DFT results

Na2SnO2 (C2/c) by r2SCAN+rVV10 => magnetic moment 0.00 μB/formula unit
ZnTi6N4 (P63/mmc) by r2SCAN meta-GGA (remark: the magnetic order is undecided) => magnetic moment 0.51 μB/formula unit
Ba4NiAgO8 (Cmmm) by DFT (PBEsol) (remark: another spin order may be lower) => net magnetic moment 0.70 μB/formula unit
RbLi2P (Pmmn) by r2SCAN+rVV10 => total magnetic moment 0.00 μB/formula unit
Au₅Ni₄ (C2/m, monoclinic) by DFT (PBEsol) (remark: doubtful; another spin order may be lower) => total spin moment 1.08 μB per formula unit
Pb₂Sb₂Si₂O₉ (P2₁/c, monoclinic) by r2SCAN meta-GGA => net moment 0.00 μB/formula unit
LaPt (Pnma, orthorhombic) by DFT (PBE) => magnetic moment 0.00 μB per formula unit
LaB₂N₃ (C222₁, orthorhombic) by r2SCAN+rVV10 => net magnetic moment 0.00 μB per formula unit
Cr₂Ru₃Sn (P4/mmm, tetragonal) by WC (remark: another spin order may be lower) => total magnetic moment 1.95 μB/formula unit
Hf₄PbC₃ (P6₃/mmc, hexagonal) by r2SCAN meta-GGA => total spin moment per formula unit 0.00 μB
Mg₂Ta₇H₁₁ (Cm, monoclinic) by r2SCAN meta-GGA => magnetic moment 0.00 μB/formula unit
Li₃Ir₂Al₃ (R3m, rhombohedral) by r2SCAN meta-GGA => net magnetic moment 0.00 μB/formula unit
NaCu₂MnBr₆ (C2/c, monoclinic) by r2SCAN+U+rVV10 => magnetic moment 4.0 μB/formula unit
Li₂ZnGeSe₄ (I4̄, tetragonal) by HSEsol => magnetic moment 0.00 μB per formula unit
NaPrRuH₆ (F4̄3m, cubic) by PBEsol+U+SOC (remark: another spin order may be lower) => magnetic moment 1.86 μB/formula unit
Nd₂ScSi₂ (P4/mbm, tetragonal) by DFT (PBE) (remark: 4f moments left out) => magnetic moment 0.00 μB/formula unit